Simulation summary

Within r2SCAN+rVV10, Ga2SrSe4 (Cccm) is found to have a cell volume (28 atoms) of 743.1 Å³.

Within rVV10+U, cubic perovskite FeCaO3 is found to have a cell volume V (Z = 1) of 56.21 Å³.

In3Sb2As (P3m1) was studied in PBE, where its volume of the conventional unit cell (Z = 1) equals 205.2 Å³.

Within SevenNet-l3i5 (machine-learned potential), CoRuSi2 (P21) is found to have a volume of the conventional unit cell of 97.26 Å³ and a number of atoms in the cell of 8.

Within PET-MAD-S 1.6 (machine-learned potential), Cd3ZnS3Te (Pm) is found to have a cell volume V of 208.2 Å³, a number of formula units Z of 1 and a volume per atom of 26.03 Å³.

Within r2SCAN+U, Ti2O3 (Immm) is found to have a conventional cell volume of 112.7 Å³ and a number of formula units Z of 2.

Within OFR2, Al4CuCo2 (I4/mmm) is found to have a cell volume V of 184.4 Å³, a number of formula units Z of 2 and a volume per atom of 13.17 Å³.

Within PET-MAD-S 1.6 (machine-learned potential), orthorhombic LaInO3 (Pnma) is found to have a conventional cell volume of 280.8 Å³ and a number of atoms in the cell of 20.

Li2SiAs2 (Fdd2) was studied in r²SCAN, where its unit-cell volume (Z = 8) equals 775.6 Å³.

InYGe2O7 (C2) was studied in PBEsol, where its cell volume (Z = 2) equals 294.8 Å³.

Within r2SCAN+rVV10, Ac2O3 (P-3m1) is found to have a conventional cell volume of 90.59 Å³, a number of atoms in the cell of 5 and a volume per atom of 18.12 Å³.

Cu2YGeAs (I4mm) was studied in r2SCAN+SOC, where its unit-cell volume (10 atoms) equals 169.9 Å³ and its volume per atom equals 16.99 Å³.